Bi3AsSe6 (space group R3m, #160)
functional: LDA
cell volume (hexagonal axes, 30 atoms): 772.4 Å³

Pt8Ga7Sn8Te (space group F-43m)
functional: r2SCAN
volume of the unit cell: 1964 Å³
number of formula units Z: 4

Ta-W-Ti compound TaW2Ti (space group C2/m, #12)
functional: HISS
cell volume V: 130.8 Å³
number of formula units Z: 2

Rh2BaGeP (space group I4mm, #107)
functional: r2SCAN
cell volume V (10 atoms): 208.5 Å³
volume per atom: 20.85 Å³

InTe (indium monotelluride) (space group R3m, #160)
functional: HSE06+D3
conventional cell volume (hexagonal axes, 12 atoms): 406.8 Å³

hcp gold (space group P63/mmc, #194)
functional: r2SCAN
conventional cell volume: 35.19 Å³
number of atoms in the cell: 2

ordered W0.75Mo0.25Se0.5S1.5 (space group P-6m2, #187)
functional: r²SCAN+rVV10
cell volume (12 atoms): 224.5 Å³
volume per atom: 18.71 Å³

orthorhombic VYO3
functional: r²SCAN+U+rVV10
unit cell volume: 224.0 Å³
number of formula units Z: 4

Ta4Pd5Au (space group Cmmm)
functional: r²SCAN+rVV10
cell volume V: 318.1 Å³
number of formula units Z: 2

europium neodymium cobalt arsenide (EuNd4Co10As10) (space group I4/mmm, #139)
functional: PBE+U
unit-cell volume (Z = 2): 846.5 Å³

WTi3C4 (space group Pmm2)
functional: MACE-MPA-0 (machine-learned potential)
cell volume V: 85.25 Å³
number of atoms in the cell: 8

Na2SrAl4Si4O16 (space group Iba2)
functional: r2SCAN
unit cell volume: 1391 Å³
number of formula units Z: 4